Calculated properties

1. Mo6PrS8 (space group No. 148): DFT-r2SCAN energy above the convex hull 0.0 meV atom⁻¹, DOS(EF) 0.40 per eV per atom, Sommerfeld parameter γ from the bare DOS at EF 14.2 mJ/(mol K²), density 5.77 g/cm^3
2. AuPd6Ni2 (space group No. 12): DFT-r2SCAN energy above the convex hull 15 meV atom⁻¹, atomization energy per atom 4.17 eV/atom, DOS(EF) 0.73 per eV per atom, Sommerfeld parameter γ from the bare DOS at EF 15.39 mJ/(mol K²), density 12.16 g/cm^3, formation energy per atom including spin-orbit coupling -0.028 eV/atom
3. Cr3CoNa3S8 (space group No. 166): DFT-r2SCAN energy above the convex hull 59 meV atom⁻¹, atomization energy per atom 3.85 eV/atom, DOS(EF) 0.41 per eV per atom, Sommerfeld parameter γ from the bare DOS at EF 14.4 mJ/(mol K²), density 3.25 g/cm^3
4. PtRuNb2 (space group No. 123): DFT-r2SCAN energy above the convex hull 41 meV atom⁻¹, atomization energy per atom 6.68 eV/atom, DOS(EF) 0.79 per eV per atom, Sommerfeld parameter γ from the bare DOS at EF 7.48 mJ/(mol K²), density 12.56 g/cm^3, formation energy per atom including spin-orbit coupling -0.469 eV/atom
5. Zn3Hf3C (space group No. 227): DFT-r2SCAN energy above the convex hull 0.0 meV atom⁻¹, atomization energy per atom 4.99 eV/atom, DOS(EF) 0.58 per eV per atom, Sommerfeld parameter γ from the bare DOS at EF 9.52 mJ/(mol K²), density 11.33 g/cm^3, formation energy per atom including spin-orbit coupling -0.544 eV/atom
6. WNb6Ta2 (space group No. 2): DFT-r2SCAN energy above the convex hull 22 meV atom⁻¹, atomization energy per atom 6.95 eV/atom, DOS(EF) 1.17 per eV per atom, Sommerfeld parameter γ from the bare DOS at EF 24.84 mJ/(mol K²), density 11.48 g/cm^3, formation energy per atom including spin-orbit coupling -0.003 eV/atom
7. Rh3La (space group No. 194): DFT-r2SCAN energy above the convex hull 0.0 meV atom⁻¹, atomization energy per atom 5.62 eV/atom, DOS(EF) 0.86 per eV per atom, Sommerfeld parameter γ from the bare DOS at EF 8.12 mJ/(mol K²), density 10.29 g/cm^3
8. Ga8Pd4Y (space group No. 139): DFT-r2SCAN energy above the convex hull 55 meV atom⁻¹, atomization energy per atom 3.88 eV/atom, DOS(EF) 0.27 per eV per atom, Sommerfeld parameter γ from the bare DOS at EF 8.3 mJ/(mol K²), density 8.43 g/cm^3
9. Al8ScLa3 (space group No. 156): DFT-r2SCAN energy above the convex hull 52 meV atom⁻¹, atomization energy per atom 4.20 eV/atom, DOS(EF) 0.64 per eV per atom, Sommerfeld parameter γ from the bare DOS at EF 18.1 mJ/(mol K²), density 4.37 g/cm^3
10. Ti3Ni2Si3 (space group Cmcm): DFT-r2SCAN energy above the convex hull 34 meV atom⁻¹, atomization energy per atom 5.48 eV/atom, DOS(EF) 0.54 per eV per atom, Sommerfeld parameter γ from the bare DOS at EF 10.08 mJ/(mol K²), density 5.29 g/cm^3
11. CrW2Ta3 (space group No. 65): DFT-r2SCAN energy above the convex hull 62 meV atom⁻¹, atomization energy per atom 7.23 eV/atom, DOS(EF) 0.74 per eV per atom, Sommerfeld parameter γ from the bare DOS at EF 10.44 mJ/(mol K²), density 16.35 g/cm^3, formation energy per atom including spin-orbit coupling -0.014 eV/atom
12. Sc2TeS (space group R3m): DFT-r2SCAN energy above the convex hull 41 meV atom⁻¹, atomization energy per atom 5.04 eV/atom, DOS(EF) 0.12 per eV per atom, Sommerfeld parameter γ from the bare DOS at EF 1.16 mJ/(mol K²), density 4.91 g/cm^3, formation energy per atom including spin-orbit coupling -1.713 eV/atom
13. PdRhNi (space group No. 25): DFT-r2SCAN energy above the convex hull 62 meV atom⁻¹, atomization energy per atom 4.68 eV/atom, DOS(EF) 1.16 per eV per atom, Sommerfeld parameter γ from the bare DOS at EF 8.22 mJ/(mol K²), density 11.15 g/cm^3
14. NpRb2CsBr8 (space group No. 10): r²SCAN+rVV10 energy above the convex hull 122 meV atom⁻¹, atomization energy per atom 3.25 eV/atom, DOS(EF) 0.17 per eV per atom, Sommerfeld parameter γ from the bare DOS at EF 4.9 mJ/(mol K²), density 3.86 g/cm^3, formation energy per atom including spin-orbit coupling -1.647 eV/atom
15. RhPd12Au3 (space group P4/mmm): DFT-r2SCAN energy above the convex hull 16 meV atom⁻¹, atomization energy per atom 4.08 eV/atom, DOS(EF) 1.05 per eV per atom, Sommerfeld parameter γ from the bare DOS at EF 39.7 mJ/(mol K²), density 13.3 g/cm^3, formation energy per atom including spin-orbit coupling -0.032 eV/atom
16. Ta4GeB (space group No. 124): DFT-r2SCAN energy above the convex hull 25 meV atom⁻¹, atomization energy per atom 7.51 eV/atom, DOS(EF) 0.35 per eV per atom, Sommerfeld parameter γ from the bare DOS at EF 4.98 mJ/(mol K²), density 14.77 g/cm^3, formation energy per atom including spin-orbit coupling -0.533 eV/atom
17. Ti2V3Mn (space group R-3m): DFT-r2SCAN energy above the convex hull 40 meV atom⁻¹, atomization energy per atom 4.48 eV/atom, DOS(EF) 1.15 per eV per atom, Sommerfeld parameter γ from the bare DOS at EF 16.26 mJ/(mol K²), density 5.94 g/cm^3
18. Fe4Hf4Ge7 (space group No. 139): DFT-r2SCAN energy above the convex hull 10 meV atom⁻¹, atomization energy per atom 5.19 eV/atom, DOS(EF) 0.43 per eV per atom, Sommerfeld parameter γ from the bare DOS at EF 15.3 mJ/(mol K²), density 10.43 g/cm^3, formation energy per atom including spin-orbit coupling -0.436 eV/atom
19. CuZrY (space group No. 129): DFT-r2SCAN energy above the convex hull 57 meV atom⁻¹, atomization energy per atom 4.67 eV/atom, DOS(EF) 0.53 per eV per atom, Sommerfeld parameter γ from the bare DOS at EF 3.72 mJ/(mol K²), density 5.96 g/cm^3
20. AlZn11Sc (space group No. 12): DFT-r2SCAN energy above the convex hull 11 meV atom⁻¹, atomization energy per atom 1.98 eV/atom, DOS(EF) 0.23 per eV per atom, Sommerfeld parameter γ from the bare DOS at EF 7.0 mJ/(mol K²), density 6.79 g/cm^3
21. ZnIrSc3 (space group No. 63): DFT-r2SCAN energy above the convex hull 73 meV atom⁻¹, atomization energy per atom 4.75 eV/atom, DOS(EF) 0.45 per eV per atom, Sommerfeld parameter γ from the bare DOS at EF 5.30 mJ/(mol K²), density 6.80 g/cm^3, formation energy per atom including spin-orbit coupling -0.613 eV/atom
22. TiTa5 (space group Cmmm): DFT-r2SCAN energy above the convex hull 44 meV atom⁻¹, atomization energy per atom 7.37 eV/atom, DOS(EF) 1.30 per eV per atom, Sommerfeld parameter γ from the bare DOS at EF 18.42 mJ/(mol K²), density 14.72 g/cm^3, formation energy per atom including spin-orbit coupling 0.032 eV/atom
23. Y6P2TeSe3 (space group C2/m): DFT-r2SCAN energy above the convex hull 27 meV atom⁻¹, atomization energy per atom 5.39 eV/atom, DOS(EF) 0.28 per eV per atom, Sommerfeld parameter γ from the bare DOS at EF 7.8 mJ/(mol K²), density 5.41 g/cm^3, formation energy per atom including spin-orbit coupling -1.943 eV/atom
24. Cr2In2F7 (space group No. 65): r²SCAN+U energy above the convex hull 197 meV atom⁻¹, DOS(EF) 0.15 per eV per atom, Sommerfeld parameter γ from the bare DOS at EF 3.8 mJ/(mol K²), density 5.03 g/cm^3
25. AuV2C (space group No. 194): DFT-r2SCAN energy above the convex hull 8 meV atom⁻¹, atomization energy per atom 5.54 eV/atom, DOS(EF) 0.51 per eV per atom, Sommerfeld parameter γ from the bare DOS at EF 4.84 mJ/(mol K²), density 10.44 g/cm^3, formation energy per atom including spin-orbit coupling -0.459 eV/atom
26. AlZnHfSc (space group No. 216): DFT-r2SCAN energy above the convex hull 107 meV atom⁻¹, atomization energy per atom 4.20 eV/atom, DOS(EF) 0.45 per eV per atom, Sommerfeld parameter γ from the bare DOS at EF 4.24 mJ/(mol K²), density 7.13 g/cm^3, formation energy per atom including spin-orbit coupling -0.332 eV/atom
27. Ca2Sr (space group No. 63): DFT-r2SCAN energy above the convex hull 0.0 meV atom⁻¹, atomization energy per atom 1.99 eV/atom, DOS(EF) 0.52 per eV per atom, Sommerfeld parameter γ from the bare DOS at EF 3.66 mJ/(mol K²), density 1.96 g/cm^3
28. La8As5P (space group No. 82): r²SCAN+rVV10 energy above the convex hull 22 meV atom⁻¹, atomization energy per atom 5.31 eV/atom, DOS(EF) 1.05 per eV per atom, Sommerfeld parameter γ from the bare DOS at EF 34.7 mJ/(mol K²), density 6.58 g/cm^3
29. Zn5Y4Ba (space group No. 123): DFT-r2SCAN energy above the convex hull 44 meV atom⁻¹, atomization energy per atom 2.91 eV/atom, DOS(EF) 0.83 per eV per atom, Sommerfeld parameter γ from the bare DOS at EF 19.6 mJ/(mol K²), density 5.59 g/cm^3
30. Ir3Ti5 (space group No. 193): DFT-r2SCAN energy above the convex hull 56 meV atom⁻¹, atomization energy per atom 6.37 eV/atom, DOS(EF) 1.08 per eV per atom, Sommerfeld parameter γ from the bare DOS at EF 20.32 mJ/(mol K²), density 10.7 g/cm^3, formation energy per atom including spin-orbit coupling -0.774 eV/atom
31. Te (tellurium) (space group No. 166): r²SCAN+rVV10 energy above the convex hull 67 meV atom⁻¹, atomization energy per atom 2.44 eV/atom, DOS(EF) 0.54 per eV per atom, Sommerfeld parameter γ from the bare DOS at EF 1.28 mJ/(mol K²), density 6.65 g/cm^3, formation energy per atom including spin-orbit coupling 0.061 eV/atom [experiment: Te (P3121): cohesive energy = 196.73 kJ/mol (enthalpy of atomization at 298 K); Te (amorphous): formation enthalpy = 2.7 kcal/mol (298 K, relative to crystalline Te); Te (hexagonal-rhombohedral, P3121): density = 6.24 g/cm³ (293 K)]
32. Fe3MnZr2 (space group No. 194): DFT-r2SCAN energy above the convex hull 23 meV atom⁻¹, atomization energy per atom 4.94 eV/atom, DOS(EF) 0.38 per eV per atom, Sommerfeld parameter γ from the bare DOS at EF 5.40 mJ/(mol K²), density 7.34 g/cm^3